Computed values

- Ta2Ag9Ni [P4/mmm]: HSE (remark: doubtful) volume of the conventional unit cell 211.1 Å³, number of formula units Z 1
- TlCsO [C2/m]: r²SCAN+rVV10 unit-cell volume (Z = 4) 329.2 Å³